When CaPdIn (Pnma) is calculated with r²SCAN, the plasma frequency ωp is 4.4 eV, the rms electron speed at EF is 0.61 ×10⁶ m/s, the DOS at EF summed over both spin channels is 0.44 per eV per atom, the electron-phonon coupling strength is 0.30, the electron–phonon transport coupling constant λtr is 0.30 and the phonon energy ħω where cumulative λtr(ω) reaches λtr/2 is 10 meV.

When Fr2KH3 (Immm) is calculated with r2SCAN+rVV10, the electron density-of-states effective mass is 0.75 mₑ, the CB effective density of states at 300 K is 1.6e+19 per cm³, the ΔE to next CB is 0.69 eV, the effective mass of a hole (m*h) is 0.86 mₑ, the density-of-states mass md* for holes is 1.4 mₑ and the hole effective density of states (Nv) at 300 K is 4.3e+19 per cm³.